First-principles data

At the r²SCAN level, Hf3Sr4O10 (001) [I4/mmm, No. 139] shows a surface ionization potential of 4.72 eV.
At the r2SCAN+U level, Sc2MnO4 (100) [Fd-3m, No. 227] (terminated by half a layer of Mn over 2 O, from the bulk band edges) shows a surface ionization potential of 5.11 eV.
At the r2SCAN+rVV10 level, TbRbS2 (10-11) [R-3m, No. 166] (terminated by half a layer of Rb over S, from the bulk band edges) (remark: 4f levels left out) shows a surface ionization potential of 4.56 eV.
At the HSE06 level, Bi2Ca2Ba2O (210) [I4/mmm, No. 139] (terminated by Bi2Ca2Ba2O over Bi2Ca2Ba2O, from the bulk band edges) shows a surface ionization potential of 3.41 eV.
According to HSE06, the (100) surface of orthorhombic Sr2Ge [Pnma] (ending in Sr over Sr, from the bulk band edges) has a surface ionization potential of 2.34 eV.
At the HSE06 level, CsHSi2O5 (001) [Pnma, No. 62] (terminated by half a layer of H over Cs, from the bulk band edges) shows a surface ionization potential of 6.67 eV.
According to PBEsol, ZrGe2O6 (10-11) [P-31m, No. 162] (12.4 Å thin film) has a surface ionization potential of 7.12 eV.
According to r2SCAN+rVV10, SnMgAg2Se4 (112) [I-4, No. 82] (terminated by 3 Se (out of 4 Se) over Ag2MgSn, from the bulk band edges) has a surface ionization potential of 6.11 eV.